## CaMgSrTe3 (space group C2/c, monoclinic)
hybrid DFT (HSE06) results
unit cell volume: 768.9 Å³
number of atoms in the cell: 24
volume per atom: 32.04 Å³

## Pd2PoRb4SSe2 (space group Pmm2, orthorhombic)
vdW-DF3-opt2 results
unit cell volume: 300.7 Å³
number of atoms in the cell: 10
volume per atom: 30.07 Å³

## CuN2NiSr2 (space group Pmmm, orthorhombic)
DFT (r2SCAN) results
unit cell volume: 101.6 Å³
number of formula units Z: 1

## HgMnPd (space group P4/nmm, tetragonal)
DFT-PBEsol results
remark: not the ground state
unit cell volume: 95.19 Å³
number of atoms in the cell: 6
volume per atom: 15.86 Å³

## CuInSn2 (space group P4/mmm, tetragonal)
DFT-PBEsol results
unit cell volume (Z = 1): 88.61 Å³

## C11b molybdenum disilicide
DFT-PBEsol results
unit cell volume (Z = 2): 79.60 Å³

## CoO6Sn2Zn (space group R3, rhombohedral)
r2SCAN+rVV10 results
unit cell volume (hexagonal axes): 338.0 Å³
number of atoms in the cell: 30
volume per atom: 11.27 Å³

## BiSbSiZn (space group I212121, orthorhombic)
hybrid DFT (HSE06) results
unit cell volume: 462.1 Å³
number of atoms in the cell: 16
volume per atom: 28.88 Å³

## AsF6Li3 (space group P-1, triclinic)
DFT (r2SCAN) results
unit cell volume (Z = 2): 227.0 Å³

## Ba2CdS3 (space group Pnma, orthorhombic)
DFT (r2SCAN) results
unit cell volume: 682.1 Å³
number of formula units Z: 4
volume per atom: 28.42 Å³

## NbP2Ta (space group P4/mmm, tetragonal)
DFT-PBE results
unit cell volume: 64.97 Å³
number of formula units Z: 1

## NiSc4 (space group I4/m, tetragonal)
DFT-PBEsol results
unit cell volume (10 atoms): 202.5 Å³

## PbS2SeTeZn3 (space group Pm, monoclinic)
DFT (LDA) results
unit cell volume (8 atoms): 188.3 Å³

## H-phase AlNTi2
MACE-MPA-0 (machine-learned potential) results
unit cell volume: 105.5 Å³
number of atoms in the cell: 8
volume per atom: 13.19 Å³

## Ruddlesden-Popper barium orthoplumbate (space group I4/mmm, tetragonal)
DFT-PBE results
unit cell volume (Z = 2): 256.0 Å³
volume per atom: 18.28 Å³

## AlGaInSb3 (space group P3m1, trigonal)
RPBE results
unit cell volume (Z = 1): 199.6 Å³

## zinc gallium selenide (ZnGa2Se4) (space group Fd-3m, cubic)
hybrid DFT (HSE06) results
unit cell volume (56 atoms): 1228 Å³

## C2H9Ag2N2S3Sb (space group Pc, monoclinic)
r2SCAN+rVV10 results
unit cell volume (38 atoms): 468.9 Å³
volume per atom: 12.34 Å³

## Ba3Bi4 (space group Cmcm, orthorhombic)
r2SCAN+rVV10 results
unit cell volume (28 atoms): 1099 Å³

## AuInO2 (space group R-3m, rhombohedral)
r2SCAN+rVV10 results
unit cell volume (hexagonal axes): 174.7 Å³
number of atoms in the cell: 12

## Fe5Ga (space group Cmmm, orthorhombic)
DFT-PBEsol results
unit cell volume: 135.7 Å³
number of formula units Z: 2
volume per atom: 11.31 Å³

## LaLuO3 (space group P3m1)
DFT-PBE results
unit cell volume: 73.20 Å³
number of formula units Z: 1
volume per atom: 14.64 Å³

## α-cristobalite silica
BKS (force field) results
unit cell volume (Z = 4): 158.3 Å³
volume per atom: 13.19 Å³

## NbPt3 (space group Pm-3m, cubic)
MACE-MPA-0 (machine-learned potential) results
unit cell volume: 63.92 Å³
number of atoms in the cell: 4

## AuBa2O6Y (space group Fm-3m, cubic)
MACE-MPA-0 (machine-learned potential) results
unit cell volume (40 atoms): 609.4 Å³

## MgHfN2 (space group R-3m)
WC results
unit cell volume (hexagonal axes): 134.5 Å³
number of atoms in the cell: 12
volume per atom: 11.21 Å³

## SrPtIn (space group Pnma)
DFT (r2SCAN) results
unit cell volume (12 atoms): 294.0 Å³
volume per atom: 24.50 Å³

## Dy3Pd2In3 (space group Cmcm)
r2SCAN+rVV10 results
unit cell volume (Z = 4): 739.5 Å³

## Al2CuPd3 (space group P4/mmm, tetragonal)
DFT (r2SCAN) results
unit cell volume (Z = 1): 82.86 Å³
volume per atom: 13.81 Å³

## Mg2S3Se2Te5Zn8 (space group Pm, monoclinic)
DFT (r2SCAN) results
unit cell volume: 504.8 Å³
number of atoms in the cell: 20

## yttrium disilicate (Y2Si2O7) (space group P21/m, monoclinic)
DFT (r2SCAN) results
unit cell volume: 282.7 Å³
number of atoms in the cell: 22

## P8PdW (space group P-31c, trigonal)
DFT (r2SCAN) results
unit cell volume: 308.2 Å³
number of atoms in the cell: 20
volume per atom: 15.41 Å³